{"formula": "NiNb2O6 (nickel niobate)", "sg": "P1, No. 1", "xc": "HSE06", "theoretical band gap [eV]": 3.2, "measured": "NiNb2O6 (columbite-type orthorhombic, Pbcn): band gap = 2.2 eV"}
{"formula": "MgH2P2O6·4H2O", "sg": "P-1", "xc": "r²SCAN and r²SCAN+rVV10", "static dielectric constant": 5}
{"formula": "YbBi2O4Br", "sg": "P4/mmm, No. 123", "xc": "r2SCAN", "electrons per atom (filled shells, Yb 5d)": 1.1, "band centre from the valence band top (filled shells, Yb 5d) [eV]": -3.36, "electrons per atom (filled shells, Yb 4f)": 13.1, "band centre from the valence band top (filled shells, Yb 4f) [eV]": -1.35, "electrons per atom (filled shells, Bi 6s)": 1.7, "band centre from the valence band top (filled shells, Bi 6s) [eV]": -8.32}
{"formula": "LaPbO2Cl", "sg": "I4mm, No. 107", "xc": "SevenNet-l3i5 (machine-learned potential)", "lowest optical phonon at the zone centre (negative if imaginary) [cm⁻¹]": 68.74}
{"formula": "Ba2YTaO6", "sg": "I4/m", "case": "Y on Ba's site", "xc": "r²SCAN with HSE06 band edges", "remark": "further charges may be stable", "transition level above valence band (+1/0) [eV]": 4.66, "transition level below conduction band (+1/0) [eV]": 0.41}
{"formula": "rhombohedral RbDyS2(11-20)/trigonal La2O3(0001), coincidence cell 4", "xc": "r²SCAN+rVV10", "work of separation [J/m²]": 0.847, "shortest distance across [Å]": 2.20, "interface dipole [eV]": 0.232}
{"formula": "Mg8RhSn2", "sg": "Immm, No. 71", "xc": "r2SCAN", "states at the Fermi level per eV per atom of its element (Rh 4d)": 0.24, "states at the Fermi level per eV per atom of its element (Sn 5s)": 0.044, "states at the Fermi level per eV per atom of its element (Sn 5p)": 0.49}
{"formula": "Pb2Bi2O7", "sg": "Cm, No. 8", "xc": "r²SCAN + SOC", "valence spin splitting [meV]": 5, "valence spin splitting coefficient α [eV Å]": 0.10, "conduction spin splitting [meV]": 11, "conduction spin splitting coefficient α [eV Å]": 0.29}
{"formula": "Ca5LaIn6", "sg": "Cmmm, No. 65", "xc": "r2SCAN", "width of hyperbolic range [eV]": 0.00, "mean interband ε2 from 800 to 2500 nm": 27}
{"formula": "Ag2GaCrF8", "sg": "Cmmm, No. 65", "xc": "r²SCAN+U", "Curie Weiss temperature [K]": -0.15}
{"formula": "ZrCr6Ge6", "sg": "Amm2, No. 38", "xc": "r2SCAN", "net magnetic moment [μB/atom]": 0.0}
{"formula": "Sr2SnSe3", "sg": "C2/c", "xc": "DD-r²SCANH with spin-orbit coupling", "theoretical band gap [eV]": 2.4}
{"formula": "Zr2TaZn", "sg": "Pmmm, No. 47", "xc": "r2SCAN", "quadrupole coupling size (Ta) [MHz]": 1346, "highest NQR line (Ta) [MHz]": 267, "field gradient Vzz (Zn) [×10²¹ V/m²]": 4.24, "field gradient's asymmetry (Zn)": 0.60, "quadrupole coupling size (Zn) [MHz]": 12.5, "highest NQR line (Zn) [MHz]": 3.54}
{"formula": "tolovkite (IrSbS)", "xc": "r2SCAN", "field gradient Vzz (Sb) [×10²¹ V/m²]": 45.4, "field gradient's asymmetry (Sb)": 0.00, "quadrupole coupling size (Sb) [MHz]": 596, "highest NQR line (Sb) [MHz]": 179, "field gradient Vzz (S) [×10²¹ V/m²]": 1.92, "field gradient's asymmetry (S)": 0.00}
{"formula": "K2Y4Sn2S11", "sg": "P4/ncc", "xc": "r²SCAN+rVV10", "hole mass (in the ab plane) [m_e]": 3.1, "hole mass (along c) [m_e]": 1.1}
{"formula": "face-centered cubic cobalt", "xc": "PBEsol", "current weighted mean free path at 300 K [nm]": 65, "currents spin polarisation towards the majority [%]": 88}
{"formula": "CdSiN2", "sg": "Pna21", "xc": "r²SCAN+rVV10", "formation energy [eV/atom]": -0.8}
{"formula": "NbVCTe2", "sg": "P3m1", "xc": "r²SCAN+rVV10", "interband ε2 (0.5 eV)": 44, "interband ε2 (0.75 eV)": 34, "interband ε2 (1 eV)": 22, "interband ε2 (1.25 eV)": 18, "interband ε2 (1.5 eV)": 18, "interband ε2 (2 eV)": 16}
{"formula": "Li3BaSb2", "sg": "C2/m, No. 12", "xc": "r²SCAN+rVV10 shifted to the HSE06 gap", "theoretical onset above band gap [eV]": 0.72, "onset of direct absorption at 10 per μm [eV]": 1.93, "direct absorption at 589 nm [per μm]": 12, "efficiency of an ideal solar cell 0.5 μm thick by direct absorption [%]": 7.5}
{"formula": "PdSe2O5", "sg": "C2/c, No. 15", "case": "Er at the Pd position", "xc": "r²SCAN+rVV10 with HSE06 band edges", "remark": "further charges may be stable", "zero phonon line (hole capture at charge 0) [eV]": 1.89, "relaxation energy (hole capture at charge 0) [eV]": 0.60, "mean phonon energy (hole capture at charge 0) [meV]": 58, "lower bound on the Huang Rhys factor (hole capture at charge 0)": 10.3, "classical barrier to nonradiative capture (hole capture at charge 0) [eV]": 0.71, "emission peak if radiative (hole capture at charge 0) [eV]": 1.30}
{"formula": "LaRh2O6", "sg": "P-31m, No. 162", "case": "+1.2% biaxial strain in the (10-10) plane", "xc": "r2SCAN", "net magnetic moment [μB/atom]": 0.3}
{"formula": "TaFe2Ni2Zn", "sg": "P-4m2, No. 115", "case": "2 + 2 superlattice", "xc": "HISS", "net magnetic moment [μB/atom]": 1.0}
{"formula": "CdAlSbTe", "sg": "R3m, No. 160", "case": "electron self-trapping", "xc": "r²SCAN+rVV10", "remark": "no self-trapped carrier was found", "trapping energy [eV]": 0.00}
{"formula": "Ca8AuGa2", "sg": "C2/m", "xc": "r2SCAN", "interband ε2 (3 eV)": 5.4, "interband ε2 (5 eV)": 3.3}